Crystal; Symmetry; System; Functional; Remark; Barrier to splitting gaseous H2O in r2SCAN [eV]; Barrier to splitting adsorbed H2O in r2SCAN [eV]; Transition-state energy for splitting H2O in r2SCAN [eV]; Energy of H2O's fragments side by side in r2SCAN [eV]
rhombohedral BrMo3S3; R-3, #148; (10-11) facet; r²SCAN; on (10−11), nearest to Mo and S; 0.19; 1.08; 0.19; 0.08